At the PBE force theorem level, LaMnCuGe2 (I-4m2, tetragonal) (transition: Curie) shows a Curie-Weiss temperature ΘCW from force-theorem exchange parameters of 523 K, a magnon bandwidth from the magnetic force theorem of 101 meV and a spin-wave stiffness D from the magnetic force theorem of 415 meV Å². According to PBE force theorem, LiCo5 (C2/m, monoclinic) (transition: Curie) has a Curie-Weiss temperature ΘCW from force-theorem exchange parameters of 1715 K, a magnon bandwidth from the magnetic force theorem of 916 meV and a spin-wave stiffness D from the magnetic force theorem of 721 meV Å². At the PBE force theorem level, CsFeP (P4/nmm) (transition: Néel) shows a Curie-Weiss temperature ΘCW from force-theorem exchange parameters of -996 K. According to PBE force theorem, RbMnF4 (P21/c, monoclinic) (transition: Curie) has a Curie-Weiss temperature ΘCW from force-theorem exchange parameters of 29 K.